Simulation summary

Task: estimate the r2SCAN+SOC result for ordered Ba₀.₅Sr₀.₅Cd in R3m, No. 160 (on the lattice of BaSrZn2).
Answer: density of states within about 0.2 eV of the Fermi level 1.028 states/eV per atom and mean Fermi velocity 2.881 10⁵ m/s

Q: What does r2SCAN with spin–orbit coupling give for DySe2 in P4/nmm (remark: The undoped crystal's own electrons and holes change the coefficient by 10 μV/K or more up to 10²⁰ per cm³ at 300 K, up to 10²¹ at 600 K and up to 10²¹ at 900 K, and the second set's often at heavier doping and lower temperature too. Those values hang on the overlap, and on giving electrons and holes the same relaxation time. r2SCAN can close a real gap)?
A: The undoped Seebeck coefficient (300 K) is 0 μV/K, the undoped Seebeck coefficient (600 K) is 1 μV/K and the undoped Seebeck coefficient (900 K) is 1 μV/K.

Task: estimate the DFT (r2SCAN) result for the neutral iridium self-interstitial in Ir₂SrSi₂ in I4/mmm, No. 139 (25-atom cell, from the pure elements).
Answer: formation energy 2.3 eV

Q: What does DFT (r2SCAN) give for PbAl₃B₄O₁₂ in R32, No. 155?
A: The formation energy is -2.7 eV/atom.

Q: What does DFT (r2SCAN) give for Y3Zn3Ga8 in Immm?
A: The wavelength (dip in reflectance) is 600 nm and the reflectance (dip in reflectance) is 60 %.

Task: estimate the DFT (r2SCAN) result for Y₃CeNa₄S₈ in R3̄m, No. 166.
Answer: energy above hull 6 meV/atom, cohesive energy 4.89 eV/atom and density 3.38 g/cm³

Q: What does the study of a defect (r2SCAN+rVV10, along one configuration coordinate) give for Be on Ge's site in Ge4Se9 in Pca21?
A: The width of the defect's emission band at half its height, at 300 K is 0.48 eV and the defect's Huang-Rhys factor is 74.4.

Q: What does hybrid DFT (HSE06) give for CaB₂S₃O₁₃ in P2₁/m, No. 11?
A: The computed least direct gap is 8.62 eV and the computed band gap with spin-orbit coupling is 8.58 eV.

Task: estimate the r2SCAN+rVV10 result for Bi₂SnBa in Cmcm, No. 63.
Answer: elastic constant (C11) 43.5 GPa, elastic constant (C12) 30.4 GPa, elastic constant (C13) 37.6 GPa, elastic constant (C22) 58.7 GPa, elastic constant (C23) 28.3 GPa and elastic constant (C33) 54.5 GPa

Task: estimate the r2SCAN+rVV10 result for the 121Sb Mössbauer parameters of Bi₂Mg₄RbSb in P4/mmm, No. 123.
Answer: isomer shift against InSb (Sb) 1.46 mm/s, quadrupole coupling (Sb) -0.05 mm/s, field gradient Vzz (Sb) 0.112 ×10²¹ V/m² and field gradient's asymmetry (Sb) 0.00

Q: What does r2SCAN+U give for strontium nickel molybdate (Sr₂NiMoO₆) in P2₁/c, No. 14?
A: The electron density of states mass is 6.2 m_e, the effective density of conduction states at 300 K is 3.9e+20 per cm³, the distance to the next conduction band of its spin is 0.00 eV, the hole mass is 3.9 m_e, the hole density of states mass is 4.9 m_e and the effective density of valence states at 300 K is 2.7e+20 per cm³.

Q: What does DFT (PBEsol) give for Cd₄BeS₂Se₃ in R3m, No. 160?
A: The lowest optical phonon at the zone centre (negative if imaginary) is 24.60 cm⁻¹.

Task: estimate the DFT (r2SCAN) result for Ac2O2(O2) in C2/m.
Answer: energy above hull 0.0 meV/atom, cohesive energy 6.16 eV/atom, density 8.32 g/cm³ and formation energy with spin-orbit coupling -3.082 eV/atom

Task: estimate the PBEsol with spin–orbit coupling result for fluorite protactinium(IV) oxide.
Answer: phonon energy below which half of the resistivity at 77 K lies 18 meV

Task: estimate the r2SCAN+U result for V₄MgO₈ in C2, No. 5.
Answer: energy above hull 83 meV/atom and density 4.06 g/cm³

Task: estimate the PBEsol+DMFT result for NiPd₄ in C2/m, No. 12.
Answer: largest lasting moment of a d shell in the paramagnet 0.730 μB and largest instantaneous moment of a d shell 1.074 μB

Q: What does PBEsol with spin–orbit coupling give for D03 Ta3W in Fm-3m?
A: The superconducting gap is 0.35 meV, the gap spread is 28 %, the London penetration depth is 30 nm, the coherence length is 250 nm, the Sommerfeld coefficient with phonon enhancement is 15 mJ/(K² mol of formula units) and the states of both spins at Fermi level is 1.03 per eV per atom.

Task: estimate the r2SCAN with HSE06 band edges result for interstitial Sc in 2H-CuScO2 in P63/mmc (in the growth that favours it most) (remark: further charges may be stable).
Answer: formation energy with Fermi level in mid gap 7.34 eV

Task: estimate the MACE-MPA-0 (machine-learned potential) result for TiZn2Al5 in C2/m (+2% biaxial strain in the (010) plane) (remark: doubtful).
Answer: volume 16 Å³/atom

Q: What does DFT (r2SCAN) give for Sc4Pd2CuAu in R-3m?
A: The formation energy is -0.7 eV/atom.

Task: estimate the DFT (r2SCAN) result for Rh₅TaZr₆ in Immm, No. 71.
Answer: colour CIELAB (L*) 81, colour CIELAB (a*) 1, colour CIELAB (b*) 5 and colour CIELAB (C*) 5

Task: estimate the hybrid DFT (HSE06) result for Rb3Mg2MnCl9 in P-3m1.
Answer: computed least direct gap 5.37 eV

Q: What does DFT (r2SCAN) give for LiBi2PtO6 in P21/c?
A: The formation energy is -1.2 eV/atom.

Q: What does DFT (r2SCAN) give for Zn₆Ir in Cmmm, No. 65?
A: The permittivity at 633 nm (ε1) is 0.68 and the permittivity at 633 nm (ε2) is 12.

Task: estimate the DFT (r2SCAN) result for MgZr3Al in Cmcm.
Answer: plasma frequency 2.20 eV, rms Fermi velocity 2.38 ×10⁵ m/s, resistivity times mean free path 26.4 ×10⁻¹⁶ Ω m², lowest plasma frequency 1.54 eV, highest plasma frequency 2.70 eV and resistivity times mean free path along best axis 17.3 ×10⁻¹⁶ Ω m²

Q: What does DFT (r2SCAN) give for AuPd₆La₂ in P3̄m1, No. 164?
A: The electrons per atom (filled shells, La 5d) is 1.9, the band centre from the Fermi level (filled shells, La 5d) is -2.68 eV, the electrons per atom (filled shells, La 4f) is 0.2, the band centre from the Fermi level (filled shells, La 4f) is -2.13 eV, the electrons per atom (filled shells, Pd 4d) is 9.3 and the band centre from the Fermi level (filled shells, Pd 4d) is -2.53 eV.

Q: What does r2SCAN with HSE06 band edges give for Mn on La's site in La3AgSiSe7 in P63 (in the growth that favours it most) (remark: further charges may be stable)?
A: The formation energy with Fermi level at valence band top (charge -1) is 2.10 eV and the formation energy with Fermi level at valence band top (charge -2) is 4.62 eV.

Q: What does r2SCAN+U give for Mn₃O₂F₄ in P4₂/mnm, No. 136?
A: The hole mass (in the ab plane) is 6.3 m_e and the hole mass (along c) is 3.5 m_e.

Task: estimate the DFT (r2SCAN) result for Mo₂ZnCuO₈ in P1, No. 1.
Answer: bulk over shear modulus 2.70, longitudinal sound speed 4.83 km/s, transverse sound speed 2.40 km/s, mean sound speed 2.70 km/s, Debye temperature 331 K and minimum lattice thermal conductivity 0.91 W/(m K)

Task: estimate the DFT (r2SCAN) result for CeCr2B6 in Immm.
Answer: colour CIELAB (L*) 77, colour CIELAB (a*) -2, colour CIELAB (b*) 6 and colour CIELAB (C*) 7

Task: estimate the DFT (r2SCAN) result for a molybdenum monovacancy in 2H-moly disulfide in P6₃/mmc, No. 194.
Answer: transition level above valence band (0/-1) 0.05 eV and transition level above valence band (-1/-2) 0.49 eV

Task: estimate the r2SCAN+U result for MoScBa₂O₆ in P4₂/mnm, No. 136.
Answer: Curie temperature 17 K, mean field temperature 30 K, Curie Weiss temperature 30 K and magnon bandwidth 49 meV